First-principles data

According to r2SCAN+rVV10 with dielectric-dependent hybrid r2SCAN band edges, the F-43m CdS (110)/F-43m GaAs (110) heterojunction (remark: this method missed its lab check) has a CBO (CdS − GaAs) of -0.39 eV.
According to r2SCAN+rVV10 with HSE06 band edges, the R3m GeTe (11-20)/P63/mmc Na3As (0001) heterojunction has a CBO (GeTe − Na3As) of 0.36 eV.